DFT results

crystal	space group	theory	net spin moment (with spin-orbit coupling) [μB per formula unit]
Pu2Se3	Pnma	r²SCAN+rVV10	9.70
Li2Cr3PaN6	C2/m	DFT (r2SCAN)	1.05
Sc12Cu5Sn	Immm	DFT (r2SCAN)	0.52
LaPu2O6	Cm	r²SCAN+U	6.72
Gd5Pt2In4	Pbam	DFT (r2SCAN)	7.98
Tl2BaFe3F12	C2/m	r²SCAN+U	4.00
Y5Al2Te	I4/mcm	DFT (r2SCAN)	3.04
La6PdAu2N	P21/c	DFT (r2SCAN)	0.37